Computed values

Hf₂Ge(211)/Co₂Si(101) interface by r²SCAN+rVV10 => work of interfacial separation 4.39 J m⁻², minimum distance across the interface d_min 2.22 Å, contact potential difference Φ(Hf₂Ge) − Φ(Co₂Si) -0.67 eV
Ba-Bi compound BaBi₅ (Cmmm, no. 65) by r²SCAN+rVV10 => real permittivity ε′ at 633 nm -12, imaginary part of the dielectric function at 633 nm 29
Na8CmO6 (P-1) by r²SCAN => energy above the convex hull 30 meV per atom, cohesive energy (E_coh) 3.69 eV atom⁻¹, crystal density 4.29 g/cc, net magnetic moment 6 μB per formula unit, SOC-corrected formation energy -1.738 eV atom⁻¹
SnGe₃RuP₄ (P1, no. 1) by PET-OMat-S (machine-learned potential) => transverse wave speed c_T in a polycrystalline solid 3.338 km/s, Debye temperature from elastic constants 408.5 K
silver bismuth fluoride (Ag₅Bi₂F₁₂) (C2/m, no. 12) by r²SCAN shifted to the HSE06 gap => calculated absorption threshold measured from the band-gap energy 0.04 eV, direct absorption onset at α = 10 μm⁻¹ 1.49 eV, ideal solar cell efficiency η (thickness L = 0.5 μm, direct absorption) 31.8 %
Zr-Mo-In compound Zr₂MoIn (Fm3̄m, no. 225), (110) face by r²SCAN => NH₃ adsorption energy ΔE_ads in the molecular state from r2SCAN -1.19 eV
CrSi2-type TaGe₂ by PBEsol => lowest zone-center optical phonon frequency (negative if imaginary) 78.74 cm⁻¹
ilmenite SnMgO₃, positive charge carriers (holes) by HSE06 with spin–orbit coupling => Seebeck coefficient S at T = 600 K and doping concentration 1e+18 cm⁻³ 838 μV K⁻¹, Seebeck coefficient S at T = 600 K and doping concentration 1e+19 cm⁻³ 640 μV K⁻¹, Seebeck coefficient S at T = 600 K and doping concentration 1e+20 cm⁻³ 442 μV K⁻¹, Seebeck coefficient S at T = 600 K and doping concentration 1e+21 cm⁻³ 248 μV K⁻¹
Sr₂MnB₂O₆ (C2/m, no. 12) by r²SCAN+U => T_MF 19 K, Curie–Weiss θ -25 K
rhombohedral NaAsF₆(011̄2) surface (R3̄, no. 148), F termination above 2 F, from the bulk band edges by r²SCAN => surface ionisation energy 10.45 eV
a-Al₂O₃ with an Ir₃Zr overlayer by r²SCAN (remark: a learned potential made the glass; this method failed a lab check: effective work function on HfO₂) => effective workfunction Φ_eff 4.34 eV
Zr₃GeO (Cmcm, no. 63) by r²SCAN => CIE L* 77, a* coordinate in CIELAB color space -4, CIELAB b* 6, CIELAB chroma C* 7
Sc-Zr-Co compound ScZrCo (Cm, no. 8) by r²SCAN => worst-axis ρ_0λ 31.0 ×10⁻¹⁶ Ω m², current spin polarisation P 26 %
ordered Mg₀.₁₂₅Zn₀.₈₇₅S₀.₆₂₅Se₀.₃₇₅ (Cm, no. 8), neutral zinc vacancy (V_Zn) (site 5 of 7), pure-element reservoirs, 32-atom supercell by r²SCAN+D3(BJ) => defect formation energy 4.28 eV
L10 IrTi by r²SCAN => crystal density 13.41 g/cc, energy relative to the most stable decomposition products 24 meV per atom, cohesive energy (E_coh) 6.84 eV atom⁻¹, density of states at the Fermi level 0.93 per eV per atom
lithium rhodium tin oxide (LiRhSnO₄) (Imma, no. 74) by HSE06 => calculated VBM–CBM gap 3.43 eV
KBaYSi2O7 (P21/c), Al on Si's site, site 4e at 0.33 0.73 0.38 by r²SCAN with HSE06 band edges => ZPL position for electron capture by a center of charge 0 5.34 eV, reorganization energy for electron capture by the q = 0 defect 0.88 eV, ⟨ħω⟩ (e⁻ capture, initial q = 0) 56 meV, HR factor S, lower limit (e⁻ capture, charge state 0) 15.7, classical CC-diagram barrier to nonradiative electron trapping by a defect of charge 0 5.64 eV, emission peak energy for radiative electron capture in charge state 0 4.46 eV
Y-Rh-Sn compound YRh₂Sn (P6₃/mmc, no. 194) by HSE06 => calculated VBM–CBM gap 0.00 eV
TiMnGeO₆ (P4₂nm, no. 102) by r²SCAN+U => m*_DOS (electrons) 0.47 m₀, effective conduction band density of states (300 K) 8.1e+18 cm^-3, energy separation to the next conduction band of the same spin 0.34 eV, E_CBM(opposite spin) − E_CBM 0.84 eV, hole eff. mass 1.7 m₀, density of states effective mass of holes 1.1 m₀
Er3AlC (Pm-3m), holes by HSE06 => maximum power factor per unit relaxation time (PF/τ) at 300 K 4.8 ×10¹⁰ W/(m K² s), maximum power factor per unit relaxation time (PF/τ) at 600 K 16 ×10¹⁰ W/(m K² s), maximum power factor per unit relaxation time (PF/τ) at 900 K 24 ×10¹⁰ W/(m K² s)
yttrium palladium oxide (Y₂PdO₄) (Pbca, no. 61) by r²SCAN => average phonon frequency of the Y atoms 193 cm⁻¹, average phonon frequency of the Pd atoms 182 cm⁻¹, average phonon frequency of the O atoms 423 cm⁻¹
platinum fluoride (PtF₄) (I4₁md, no. 109), uniaxially strained by -0.75% along [110] by PET-OMAD-S (machine-learned potential) => E(ε) − E(0) -1.125 meV per atom, σ (uniaxial, tension positive) 0.106 GPa
Ga4AsSb3 (Pmm2), on the lattice of In4AsSb3 by PBEsol => lowest zone-center optical phonon frequency (negative if imaginary) 54.89 cm⁻¹
barium gold phosphide (Ba₂AuP) (I4/mmm, no. 139) by PBEsol => elastic modulus C44 22.24 GPa, ν_H 0.259, speed of sound (longitudinal, polycrystalline) 3.273 km/s, transverse wave speed c_T in a polycrystalline solid 1.866 km/s, Debye temperature from elastic constants 201.2 K